First-principles data

DFT-r2SCAN predicts that NASICON-type KSn2P3O12 has a c_v at 298 K of 0.527 J/(g K).
DFT-r2SCAN gives CuGeAsS in R3m (at 600 K) a percentage ratio of third-order to harmonic forces under classical thermal sampling of 25, a four-phonon scattering as a percentage of all scattering of heat-carrying phonons of 24 and a wave-like tunneling share of κ_L in percent of 2.
r²SCAN+rVV10 predicts that C18H26K2N2O4S4 in P-1 has a second-order elastic constant C45 of -0.9 GPa, a second-order elastic constant C46 of 0.7 GPa and a second-order elastic constant C56 of -2.1 GPa.
DFT-PBEsol predicts that CdMg4S4Se in I-4m2 (-4.5% biaxial strain in the (110) plane) has a strain energy per atom of 16.13 meV per atom and a half-trace of the in-plane stress tensor (compression negative) of -2.572 GPa.
DFT-PBEsol gives Mo2CuYO8 in P-1 a hole conductivity effective mass (directional harmonic mean) of 2.118 m_0, an arithmetic mean of the Voigt and Reuss shear moduli of 43.68 GPa, a Young's modulus (Voigt–Reuss–Hill average) of 112.0 GPa, a Poisson's ratio from the Hill-averaged bulk and shear moduli of 0.282 and a longitudinal sound velocity v_l (polycrystalline) of 5.254 km/s.
r²SCAN+U predicts that TaNiBa2O6 in Fm-3m has a magnitude of m_s(Ni) with SOC of 1.41 μB and a net spin magnetisation including spin-orbit coupling of 1.00 μB per formula unit.
DFT-r2SCAN gives epsilon-dititanium nitride in P42/mnm (-3% uniaxial strain along [001]) a mean density of states in a window of roughly ±0.2 eV centred on E_F of 0.443 states/eV per atom, a strain energy per atom of 15.66 meV per atom and an axial stress under uniaxial loading (tensile positive) of -13.87 GPa.
DFT-r2SCAN predicts that CrCa3N3 in P63/m has a Cr quadrupolar coupling constant C_Q (absolute value) of 49.7 MHz, a highest Cr NQR frequency of 24.8 MHz, a V_zz at the N nucleus of 3.61 ×10²¹ V/m², a nitrogen electric field gradient (EFG) asymmetry parameter of 0.48, a N quadrupolar coupling constant C_Q (absolute value) of 1.79 MHz and a highest N NQR frequency of 1.55 MHz.
rev-vdW-DF2 predicts that CrW2S4Se2 in P3m1 has an enthalpy of formation of -0.80 eV per atom.
r²SCAN+rVV10 gives Sr4OI6 in P63mc a second-order elastic constant C11 of 48.3 GPa, a second-order elastic constant C12 of 21.5 GPa, a second-order elastic constant C13 of 18.6 GPa, a second-order elastic constant C33 of 46.8 GPa and a second-order elastic constant C44 of 12.4 GPa.
DFT-r2SCAN gives Zn2Ga3 in P-3m1 a V_zz at the Zn nucleus of 2.37 ×10²¹ V/m², a zinc electric field gradient (EFG) asymmetry parameter of 0.00, a Zn quadrupolar coupling constant C_Q (absolute value) of 7.00 MHz and a highest Zn NQR frequency of 2.10 MHz.
r²SCAN+rVV10 gives AgYBr4 in C2/m a DOS effective mass m*_DOS (holes) of 1.6 m_0, an effective density of states for holes at T = 300 K of 5.1e+19 cm⁻³ and an energy separation ΔE to the next valence band of 0.54 eV.